- Tl3Li2NaBr6 (C2/m): r²SCAN + spin-orbit coupling valence spin splitting 0.00 meV, valence spin splitting coefficient α 0.00 eV Å, conduction spin splitting 0.00 meV, conduction spin splitting coefficient α 0.00 eV Å